First-principles data

| Compound | Space group | System | Theory | Remark | Result |
|---|---|---|---|---|---|
| Al3Ba3As5 | R-3c | point defect Tm_{Ba}, site 6a at 0 0 0.25 | r2SCAN+rVV10 with HSE06 band edges | 4f levels left out | (1+/0) donor level above the valence band 1.70 eV; (1+/0) donor level below the conduction band 0.24 eV |
| Zr7MgO15 | Cc | temperature: 300 | Boltzmann equation in PET-MAD, on a structure that the potential relaxed and DFT didn't | - | Tr(κL)/3 at room temperature (BTE, ML interatomic potential) 2.16 W/m-K; lattice thermal conductivity along the most conductive direction at room temperature from the Boltzmann transport equation with a machine-learned potential 2.32 W/m-K; κL along the lowest-κ direction at room temperature (MLIP, BTE) 1.87 W/m-K; max/min LTC anisotropy at room temperature (MLIP-BTE) 1.24; isotopically pure mean κL at room temperature (MLIP, BTE) 2.16 W/m-K; average phonon linewidth-to-frequency ratio at room temperature from the Boltzmann transport equation with a machine-learned interatomic potential 4.37 % |
| VSrHTeO6 | P2_1/c | at 300 K | r2SCAN | - | median heat-carrier speed in the least thermally conductive direction 1.7 km s⁻¹; κ-weighted median phonon lifetime for transport along the least conductive direction 9.3 ps |
| AlGaNiO4 | Imma | - | r2SCAN+U and HSE06 | - | highest polar LO phonon frequency 804 1/cm |
| SrRh2P4 | I4/mmm | - | r2SCAN | - | wavelength of the reflectance dip 390 nm; R_min at the reflectivity dip 33 % |
| IrCo2 | Cmcm | - | r2SCAN | - | Co 3d partial density of states at the Fermi level per eV per Co atom 0.85; Ir 5d partial density of states at the Fermi level per eV per Ir atom 0.66 |
| Ga3SiCN3 | P3m1 | no spin | HSE06+D3 | - | computed Eg 2.99 eV |
| YFe3(BO3)4 | P3121 | - | r2SCAN+U | - | basal-plane hole effective mass 4.0 m_e; hole mass parallel to the c-axis 5.8 m_e |
| MoSe2(0001)/tetragonal GeO2(100) stack | - | - | r2SCAN+rVV10 with HSE06 band edges | - | valence band offset ΔEv (positive if lower in GeO2) 3.74 eV; conduction band offset ΔEc (positive if lower in GeO2) 1.39 eV |
| Al2InAu8 | C2/m | - | r2SCAN | - | ΔEf -0.22 eV/atom |
| hafnium monosulfide | I4_1md | - | r2SCAN | - | modulus of elasticity in shear 106 GPa; Young's modulus 260 GPa; negative ratio of transverse to axial strain 0.23; density ρ 10.2 g/cm^3; modulus of hydrostatic compression 161 GPa; Ranganathan–Ostoja-Starzewski anisotropy index 0.18 |
| Ba2MgInZn2Ga4 | C222 | -1% biaxial strain in the (001) plane | r2SCAN | without LO-TO splitting | highest Γ-point phonon frequency 246 1/cm |